Calculated properties

Compound & Space group & Case & Method & Remark & Result \\
\hline
HfCuNiAl & P6$_{3}$mc & - & r²SCAN & - & mean density of states in a window of roughly ±0.2 eV centred on E$_{F}$ 0.526 states/eV per atom \\
Ni9GaB8 & Cmcm & - & r²SCAN & - & elastic constant C$_{11}$ 416 GPa; elastic constant C$_{12}$ 174 GPa; elastic constant C$_{13}$ 168 GPa; elastic constant C$_{22}$ 364 GPa; elastic constant C$_{23}$ 209 GPa; elastic constant C$_{33}$ 379 GPa \\
Ni$_{3}$VO$_{4}$(AsO$_{4}$) & C2/m & - & r²SCAN+U shifted to the HSE06 gap & - & absorption threshold for vertical transitions at α = 1 μm⁻¹ 4.06 eV; calculated onset–gap separation (E$_{onset}$ − E$_{gap}$) 0.11 eV; absorption threshold for vertical transitions at α = 10 μm⁻¹ 4.31 eV; direct optical absorption coefficient α at λ = 589 nm 0.00 per μm; limiting efficiency of a 0.5-micrometre-thick solar cell based on the direct absorption spectrum 0.0 % \\
BaLaZnRuO6 & P1 & - & HSE & - & calculated minimum direct band gap 2.68 eV \\
CdZnAs$_{4}$ & F222 & - & r²SCANh & - & static dielectric constant ε$_{0}$ 17.3 \\
Ba4Se3S & R-3m & at 600 K & r²SCAN+rVV10 & - & lattice thermal conductivity 2.6 W/mK; isotopically pure κ$_{ph}$ 2.6 W/mK; κ$_{L}$ at 100 nm grain size 2.0 W/mK; lattice contribution to the thermal diffusivity 2.3 mm²/s; C$_{V}$ 1.17 MJ/(m³ K); heat-capacity-weighted anharmonic linewidth (% of frequency) 3.4 \\
Pb5SnSe6 & P-3m1 & neutral Pb vacancy (site 2 of 3), 36-atom cell & GGA-PBEsol & doubtful: the moment doesn't fit the electron count, so bands are partly filled on this k-mesh & total spin moment m$_{s}$ of the cell 1.683 Bohr magnetons; largest on-site spin moment 0.071 Bohr magnetons \\
Ba$_{2}$CuO$_{3}$ & Immm & +0.5% axial strain in the [001] direction & r²SCAN & - & minimum optical phonon frequency ω$_{min}$ at the Γ point (imaginary modes negative) 89.01 cm-1 \\
Zr2V3Co & Amm2 & - & r²SCAN & - & ρλ along the worst axis 32.8 ×10⁻¹⁶ Ω m²; transport spin polarization P$_{t}$ 28 % \\
Ga$_{2}$GeTe (110) surface & I$\bar{4}$2d & 12.6 Å slab & HSE & - & specific surface energy 0.56 J/m2 \\
Zn$_{2}$AsI & I$\bar{4}$2d & - & r²SCAN+rVV10 & - & total magnetic moment per atom 0.00 μB per atom \\
MgCr$_{5}$Se$_{8}$ & F$\bar{4}$3m & - & r²SCAN & - & total magnetic moment per atom 1.14 μB per atom \\